formula & symmetry & functional & result \\
\hline
beta-NbRu & - & LDA+SOC & unit cell volume (2 atoms) 30.71 Å³ \\
BaSb & P-6m2 & r²SCAN+rVV10 & conventional cell volume (Z = 2) 170.9 Å³ \\
Sr2Cu2SSeF2 & P4mm & HSE06 & unit cell volume 142.1 Å³; number of formula units Z 1 \\
YIn2GaO6 & P-6m2 & PBEsol & unit cell volume 130.7 Å³; number of formula units Z 1 \\